Simulation summary

r2SCAN + SOC run on Fe2NiPd9 (P4/mmm) finished: spin magnetization = 0.74 T
r2SCAN shifted to the HSE06 gap + SOC run on CsAg2BiCl6 (R3) finished: n(0) = 1.97, ε∞ = 3.89, real refractive index (589 nm) = 2.05, long-wavelength birefringence = 0.010, Δn at 589 nm = 0.015, Abbe number (νd) = 13